Simulation summary

1. ZrSi64 (P-43m): r²SCAN average Zr vibrational frequency ω_av 202 1/cm, average Si vibrational frequency ω_av 327 1/cm
2. trigonal GeO2 (10-11) on cubic Fe (110): r²SCAN+rVV10 (remark: carriers leaked into the film; this method missed its lab check) out-of-plane high-frequency dielectric constant of the film 3.05